Simulation summary

Within r2SCAN+rVV10, glassy silicon boron oxide (B/(Si+B) = 0.46) (remark: a learned potential made the glass) is found to have an electronic dielectric constant εel of 2.11 and a static permittivity εs of 3.53.